Formula	Space group	Theory	Remark	Result
orthorhombic MgCaBaAs2	#36	r²SCAN + SOC	The undoped crystal's own electrons and holes change the coefficient by 10 μV/K or more up to 10¹⁸ per cm³ at 900 K, and the second set's often at heavier doping and lower temperature too. Those values hang on the gap, and on giving electrons and holes the same relaxation time. r2SCAN usually makes a gap too narrow. HSE06 gives these bands a gap of 1.19 eV	S_undoped(600 K) -157 uV/K; S_undoped(900 K) -145 uV/K
Hf4Cu3Sb	I4/mmm	r2SCAN meta-GGA	-	magnetic moment 0.0 μ_B/atom